{"compound": "amorphous Si₂₀.₈Zr₈Mg₇.₆O₆₀.₄N₃.₂", "method": "r2SCAN+rVV10", "remark": "a learned potential made the glass", "⟨Z*⟩ of Mg [e]": 2.12, "⟨Z*⟩ of N [e]": -2.24, "⟨Z*⟩ of O [e]": -1.89, "⟨Z*⟩ of Si [e]": 3.31, "⟨Z*⟩ of Zr [e]": 4.57}
{"compound": "BaRhV2O8", "space_group": "P-3", "method": "HSE06", "calculated direct gap Eg^dir [eV]": 1.56}